First-principles data

| Compound | Space group | Case | Method | Remark | Result |
|---|---|---|---|---|---|
| CuLi2O7P2 | C2/c, No. 15 | - | DFT-r2SCAN | - | specific heat capacity at constant volume c_V (T = 298 K) 0.766 J g⁻¹ K⁻¹ |
| Sm/GaP(110) | - | - | DFT-r2SCAN | - | interfacial energy per unit area (γ_int) -2.55 J m⁻² |
| CdSe2Zn | Cm, No. 8 | temperature: 300 K | r²SCAN+rVV10 | - | a-axis lattice thermal conductivity 4.6 W/m·K; κ_ph ∥ b 5.2 W/m·K; c-axis phonon thermal conductivity k_ph 4.9 W/m·K |
| BiInS3 | P21/m, No. 11 | - | r²SCAN+rVV10 | - | electron effective mass along [010] 0.20 m0; effective electron mass at 6° to the a* axis 0.49 m0; electron effective mass along a direction 6° from [001] 0.65 m0 |
| monolayer PdS2 on Au(111) | - | - | r²SCAN+rVV10 | - | work per unit area to rigidly separate the interface 0.665 J m⁻²; vertical distance between the monolayer and the surface 2.635 angstrom; WF of the contact 5.363 eV; sheet-induced vacuum level shift -0.718 eV |
| FeGaMo | P-62m, No. 189 | - | optPBE-vdW | - | density of states within about 0.4 eV of the Fermi energy 0.572 states/eV per atom |
| Ge2O7Pb2Tl2 | P-3m1, No. 164 | - | DFT-r2SCAN | - | per-atom electron population of the occupied Tl(6s) states 1.8; centroid of the occupied Tl 6s PDOS (E_VBM = 0) -2.63 eV; per-atom electron population of the occupied Tl(6p) states 0.6; centroid of the occupied Tl 6p PDOS (E_VBM = 0) -2.58 eV; per-atom electron population of the occupied Pb(6s) states 1.6; centroid of the occupied Pb 6s PDOS (E_VBM = 0) -5.60 eV |
| BrPSi | Pmn21, No. 31 | - | DFT-HSE06 | - | calculated direct band gap 2.86 eV; calculated fundamental gap including spin–orbit effects 2.81 eV |
| CuGaO4Rh | P4122, No. 91 | - | DFT-r2SCAN | - | ΔH_f -1.26 eV/atom |
| Ba5AlMo2O11 | Pnma | - | r²SCAN+U | - | electron density-of-states effective mass 10 m0; effective DOS N_c (T = 300 K) 7.9e+20 cm^-3; energy of the next same-spin conduction band above the lowest conduction band 0.00 eV; hole mass 11 m0; m*_DOS,h 6.6 m0; VB effective density of states at 300 K 4.3e+20 cm^-3 |
| amorphous (Ga2O3)0.29(SnO2)0.452(ZnO)0.258 | - | - | r²SCAN+rVV10 | a learned potential made the glass; this method failed its lab check; its conductivities tend to be low | thermal conductivity (Allen-Feldman, 300 K) 0.889 W/m·K; D_th at 300 K 0.338 mm²/s |
| InGa2As3 | Cc | electrons | r²SCAN with spin–orbit coupling | The undoped crystal's own electrons and holes change the coefficient by 10 μV/K or more up to 10¹⁸ per cm³ at 900 K, and the second set's often at heavier doping and lower temperature too. Those values hang on the gap, and on giving electrons and holes the same relaxation time. r2SCAN usually makes a gap too narrow. HSE06 gives these bands a gap of 0.91 eV | maximum power factor divided by relaxation time at 300 K 0.75 ×10¹⁰ W/(m K² s); maximum power factor divided by relaxation time at 600 K 3.0 ×10¹⁰ W/(m K² s); maximum power factor divided by relaxation time at 900 K 12 ×10¹⁰ W/(m K² s) |